Simulation summary

Crystal & Symmetry & Case & Method & Remark & Surface ionization potential [eV] \\
\hline
CsSbS$_{2}$ (110) & P2$_{1}$/c & top layer Cs, then S, from the bulk band edges & HSE06 hybrid DFT & - & 4.67 \\
ordered Mg$_{0.5}$Zn$_{0.5}$Se (100) & Pmn2$_{1}$ & top layer MgZnSe$_{2}$, then MgZnSe$_{2}$, from the bulk band edges & r2SCAN+rVV10 & - & 6.21 \\
KNbS2 & P63/mmc & (0001) surface & r2SCAN meta-GGA & - & 2.08 \\
half-Heusler ScRhTe (111) & - & top layer Te, then Rh, from the bulk band edges & HSE06 hybrid DFT & - & 5.13 \\
RbK2Au3P2 & R-3m, no. 166 & (0001) surface plane & r2SCAN+rVV10 & - & 2.31 \\
YGa$_{3}$N$_{4}$ (010) & Cm & - & r2SCAN meta-GGA & - & 4.37 \\
trigonal Li$_{2}$ZrF$_{6}$ (11$\bar{2}$0) & - & d$_{slab}$ = 7.5 Å & HISS & - & 10.05 \\
SrBiMnFeO6 & R3 & (11-20) surface, ending in 2 O over O, from the bulk band edges & HSE06 hybrid DFT & - & 7.02 \\
CaPtF6 & P-31c & (10-12) surface, ending in 2 F over 2 F, from the bulk band edges & r2SCAN meta-GGA & - & 8.64 \\
Na3SbO3 & I-43m & (110) surface, ending in Na over O and Sb, from the bulk band edges & r2SCAN meta-GGA & - & 4.43 \\
HfSeTe (110) & F$\bar{4}$3m & d$_{slab}$ = 11.0 Å & HSE06 hybrid DFT & - & 5.57 \\
Cs$_{2}$CrO$_{4}$ (001) & Pnma & spin-restricted & r2SCAN meta-GGA & - & 5.37 \\
Sm$_{2}$Ta$_{2}$O$_{7}$Cl$_{2}$ (001) & C2/m & top layer a half-occupied layer of O, then Cl, from the bulk band edges & r2SCAN meta-GGA & 4f levels left out & 8.86 \\
novgorodovaite (Ca$_{2}$(C$_{2}$O$_{4}$)Cl$_{2}$·2H$_{2}$O) & - & (021) face, top layer O$_{2}$Cl, then C, from the bulk band edges & HSE06 hybrid DFT & - & 8.37 \\
Sr$_{4}$Ti$_{3}$IrO$_{12}$ (110) & P4/m & top layer 2 O, then Ti$_{3}$IrO$_{4}$, from the bulk band edges & r2SCAN meta-GGA & - & 5.26 \\
Tm2O3 & Ia-3 & (111) surface, ending in 3 O over 3 O and 3 O, from the bulk band edges & r2SCAN meta-GGA & 4f levels left out & 6.40 \\
ordered Cd$_{0.8}$Hg$_{0.2}$S$_{0.8}$Te$_{0.2}$ (010) & Imm2 & d$_{slab}$ = 8.5 Å & r2SCAN meta-GGA & - & 5.52 \\
Sc$_{2}$GeTe$_{4}$ (100) & C2/m & top layer a half-occupied layer of Ge, then Te, from the bulk band edges & r2SCAN+rVV10 & - & 4.87 \\
Rb$_{2}$ZrMo$_{3}$O$_{12}$ (100) & C2/c & top layer O, then O and Rb, from the bulk band edges & r2SCAN meta-GGA & - & 7.37 \\
Sr$_{8}$Bi$_{4}$OF$_{2}$ (101) & I4/mmm & top layer a half-occupied layer of SrO, then Sr, from the bulk band edges & HSE06 hybrid DFT & - & 2.82 \\
melilite-type Ba$_{2}$CuGe$_{2}$O$_{7}$ (110) & - & top layer GeO, then 2 O, from the bulk band edges & r2SCAN meta-GGA & - & 6.09 \\
BeCdGe$_{2}$As$_{4}$ (100) & I$\bar{4}$ & top layer a half-occupied layer of As, then As, from the bulk band edges & HSE06 hybrid DFT & - & 5.08 \\
ZrSi$_{2}$O$_{6}$ (11$\bar{1}$) & C2/c & top layer O, then Si, from the bulk band edges & r2SCAN meta-GGA & - & 8.62 \\
K$_{5}$InSe$_{4}$ (011) & P2$_{1}$/c & - & r2SCAN+rVV10 & - & 3.58 \\